{"compound": "trigonal Cr1 Mo2 N4 Ta1", "space_group": "P-3m1", "method": "BLYP", "V/N [Å³/atom]": 10.3}
{"compound": "rhombohedral As1 S3 Sc4", "space_group": "R-3m", "method": "r²SCAN+rVV10", "V/N [Å³/atom]": 18.2}
{"compound": "orthorhombic yttrium dioxycarbonate", "space_group": "Cmcm", "method": "DFT-r2SCAN", "compression modulus [GPa]": 139}
{"compound": "rhombohedral Ca2 Fe6 O11", "space_group": "R-3m", "method": "r²SCAN, by a search for non-collinear orders", "total magnetization from a noncollinear calculation [μB per formula unit]": 0.00}
{"compound": "orthorhombic Au1 Ga1 Y2", "space_group": "Amm2", "method": "DFT-PBEsol", "remark": "doubtful: the cell and its end members may not have kept one structure", "mixing enthalpy with respect to Cmcm YGa and Cmcm YAu [meV/atom]": 25.61}
{"compound": "Fe2Co", "space_group": "I4/mmm", "expt.": "Fe2Co (phase not stated): saturation magnetisation 2.43 T (298 K, saturation induction, approximate composition)", "method": "r²SCAN + spin-orbit coupling", "spin magnetization μ₀M [T]": 2.50}
{"compound": "silver(111) [Fm-3m] on sodium phosphide (10-10) [P6_3/mmc], lattice match 2", "method": "r²SCAN+rVV10", "remark": "this method failed a lab check: work of separation", "work of separation per unit area [J m⁻²]": 0.680}
{"compound": "monoclinic As1 Bi1 Se2 Te1", "space_group": "P2_1/m", "system": "under an applied pressure of 3 GPa", "method": "optB88-vdW", "lowest optical phonon frequency at Γ (imaginary shown as negative) [cm⁻¹]": 36.51}
{"compound": "orthorhombic As1 P1 Si1 Zn1", "space_group": "I2_12_12_1", "system": "Li incorporated on the Zn sublattice (Li_{Zn})", "method": "DFT-HSE06", "acceptor ionization energy (0/-) [eV]": 0.04, "(0/-) thermodynamic transition level below the conduction band edge [eV]": 1.78}
{"compound": "triclinic C12H18Cd2Cl4N6Te2", "space_group": "P-1", "method": "rVV10", "remark": "without LO-TO splitting", "highest-frequency Γ mode without LO–TO splitting [cm⁻¹]": 3320}
{"compound": "triclinic C18H34N4O6", "space_group": "P-1", "method": "r²SCAN+rVV10", "distance to the convex hull [meV/atom]": 85, "cohesion energy [eV/atom]": 4.48, "crystal density [g/cm3]": 1.36}
{"compound": "orthorhombic La1 Nb6 Sn6", "space_group": "Immm", "method": "DFT-r2SCAN", "Bader partial charge averaged over La sites [e]": 1.37, "Bader partial charge averaged over Nb sites [e]": 0.47, "Bader partial charge averaged over Sn sites [e]": -0.70}
{"compound": "trigonal Ag2 In1 Mg7", "space_group": "P3m1", "method": "DFT-r2SCAN", "mean atoms-in-molecules (AIM) basin volume for Mg [Å3]": 9.1, "mean atoms-in-molecules (AIM) basin volume for Ag [Å3]": 52.8, "mean atoms-in-molecules (AIM) basin volume for In [Å3]": 54.9}
{"compound": "tetragonal Ir2 Sr1 Zn2", "space_group": "I4/mmm", "method": "DFT-r2SCAN", "interband contribution to ε2 at 0.5 eV": 25, "interband contribution to ε2 at 0.75 eV": 20, "interband contribution to ε2 at 1 eV": 22, "interband contribution to ε2 at 1.25 eV": 23, "interband contribution to ε2 at 1.5 eV": 25, "interband contribution to ε2 at 2 eV": 30}
{"compound": "orthorhombic strontium hafnium oxide", "space_group": "Cmcm", "system": "mobile electrons", "method": "r²SCAN + spin-orbit coupling", "thermoelectric power at 600 K and a carrier density of 1e+18 cm⁻³ [μV K⁻¹]": -558, "thermoelectric power at 600 K and a carrier density of 1e+19 cm⁻³ [μV K⁻¹]": -362, "thermoelectric power at 600 K and a carrier density of 1e+20 cm⁻³ [μV K⁻¹]": -185, "thermoelectric power at 600 K and a carrier density of 1e+21 cm⁻³ [μV K⁻¹]": -81}
{"compound": "Ba3LaRhO6", "space_group": "R-3c", "method": "DFT-r2SCAN", "electric field gradient Vzz at Ba [×10²¹ V/m²]": -12.3, "Ba quadrupolar asymmetry parameter ηQ": 0.98, "magnitude of e²qQ/h at the Ba site [MHz]": 70.3, "highest-frequency Ba NQR line [MHz]": 40.4, "electric field gradient Vzz at La [×10²¹ V/m²]": -39.5, "La quadrupolar asymmetry parameter ηQ": 0.00}
{"compound": "orthorhombic Al1 B1 Ca1 O4", "space_group": "Ccc2", "system": "Li incorporated on the Ca sublattice (Li_{Ca})", "method": "r²SCAN with HSE06 band edges", "remark": "further charges may be stable", "emission FWHM at room temperature for electron capture in charge state 0 [eV]": 0.89}
{"compound": "triclinic C32H36N8O2Tl2", "space_group": "P-1", "method": "r²SCAN+rVV10", "distance to the convex hull [meV/atom]": 246, "cohesion energy [eV/atom]": 4.76, "crystal density [g/cm3]": 2.12, "formation energy with SOC [eV/atom]": -0.013}
{"compound": "tetragonal Bi1 O4 Pa1", "space_group": "I4_1/amd", "method": "DFT-r2SCAN", "electric field gradient Vzz at O [×10²¹ V/m²]": -0.65, "O quadrupolar asymmetry parameter ηQ": 0.40, "magnitude of e²qQ/h at the O site [MHz]": 0.405, "highest-frequency O NQR line [MHz]": 0.118}
{"compound": "trigonal Ga2 Mg7", "space_group": "P-31m", "method": "DFT-r2SCAN", "N_4s(EF) of Ga in states/(eV·Ga atom)": 0.077, "N_4p(EF) of Ga in states/(eV·Ga atom)": 0.42}
{"compound": "monoclinic Ba2 Sr8 Zn1", "space_group": "C2/m", "method": "DFT-r2SCAN", "Bader partial charge averaged over Ba sites [e]": 0.52, "Bader partial charge averaged over Sr sites [e]": 0.17, "Bader partial charge averaged over Zn sites [e]": -2.43}
{"compound": "C7H2BrF4NO", "space_group": "P-1", "method": "r²SCAN+rVV10", "slope of Eg versus pressure [meV/GPa]": -128, "calculated band-gap deformation potential dE_g/d ln V [eV]": 1.89, "calculated slope of the minimum direct gap vs. ln(V/V0) [eV]": 0.87, "incompressibility K [GPa]": 14.8}
{"compound": "tetragonal Al1 Rh1 Ti2", "space_group": "I4/mmm", "method": "DFT-r2SCAN", "Ti 3d electron count per atom (filled states)": 2.9, "Ti 3d-band center vs. EF (occupied states) [eV]": -1.50, "Rh 4d electron count per atom (filled states)": 8.4, "Rh 4d-band center vs. EF (occupied states) [eV]": -3.37, "Al 3p electron count per atom (filled states)": 2.4, "Al 3p-band center vs. EF (occupied states) [eV]": -3.07}
{"compound": "orthorhombic V1 W1", "space_group": "Imma", "method": "DFT-r2SCAN", "mean atoms-in-molecules (AIM) basin volume for V [Å3]": 10.6, "mean atoms-in-molecules (AIM) basin volume for W [Å3]": 18.4}
{"compound": "TmSc3(BO3)4", "space_group": "P-1", "method": "DFT-r2SCAN", "V/N [Å³/atom]": 10.3}
{"compound": "ferroelectric lithium metatantalate", "system": "As in an interstitial position (As_{i})", "method": "r²SCAN with HSE06 band edges", "(5+/3+) thermodynamic transition level above the valence band edge [eV]": 2.62, "(5+/3+) thermodynamic transition level below the conduction band edge [eV]": 2.77, "(3+/-) thermodynamic transition level above the valence band edge [eV]": 4.28, "(3+/-) thermodynamic transition level below the conduction band edge [eV]": 1.10, "(-/3-) thermodynamic transition level above the valence band edge [eV]": 4.43, "(-/3-) thermodynamic transition level below the conduction band edge [eV]": 0.96}
{"compound": "tetragonal Au5 Ba2 Ga3", "space_group": "P-4m2", "method": "DFT-r2SCAN", "spectral width of the indefinite-permittivity range [eV]": 0.00, "average imaginary part of the interband relative permittivity (800–2500 nm)": 38}
{"compound": "orthorhombic Hf6 Nb1 Zr1", "space_group": "Amm2", "method": "DFT-r2SCAN", "spectral width of the indefinite-permittivity range [eV]": 0.00, "average imaginary part of the interband relative permittivity (800–2500 nm)": 51}
{"compound": "Zn2InSb2", "space_group": "P-3m1", "method": "r²SCAN+rVV10", "calculated E_gap with SO coupling [eV]": 0.00}
{"compound": "monoclinic Ac1 K3 La2 S6", "space_group": "C2/m", "method": "r²SCAN+rVV10", "distance to the convex hull [meV/atom]": 2, "cohesion energy [eV/atom]": 4.99, "crystal density [g/cm3]": 3.84, "formation energy with SOC [eV/atom]": -2.198}
{"compound": "LaMnGaO5", "space_group": "Pbam", "method": "r²SCAN+U", "magnitude of e²qQ/h at the Mn site [MHz]": 21.6, "highest-frequency Mn NQR line [MHz]": 6.39, "electric field gradient Vzz at Ga [×10²¹ V/m²]": 6.73, "Ga quadrupolar asymmetry parameter ηQ": 0.21, "magnitude of e²qQ/h at the Ga site [MHz]": 27.8, "highest-frequency Ga NQR line [MHz]": 14.0}
{"compound": "tetragonal Mg7 Ni1 O8", "space_group": "P4/mmm", "method": "r²SCAN+U", "ΔHf [eV/atom]": -2.83}